Formula & Symmetry & System & Method & Remark & Result \\
\hline
MgGa2Se2Te2 & C2 & +2% biaxial strain in the (100) plane & DFT-PBEsol & without LO-TO splitting & ω$_{max}$(Γ) 259 cm-1 \\
GeSnSe (50% Ge) & Pnma, No. 62 & random alloy & r2SCAN+rVV10 & - & atomic volume 25.5 A^3/atom \\
TeSe$_3$O & P1, No. 1 & - & HSE06+SOC & - & Seebeck coefficient along the maximum-conductivity direction at zero doping and T = 900 K -637 μV/K; Seebeck coefficient S of the undoped material at 900 K along the axis of second-highest conductivity 242 μV/K; Seebeck coeff. (intrinsic, 3rd most conductive direction, 900 K) -82 μV/K \\
CaCuCl$_3$ & C2/c, No. 15 & - & r2SCAN+SOC & - & VB spin splitting 0.00 meV; valence-band spin-splitting coefficient α 0.00 eV Å; conduction band spin-splitting energy 0.00 meV; conduction-band spin-splitting coefficient α 0.00 eV Å \\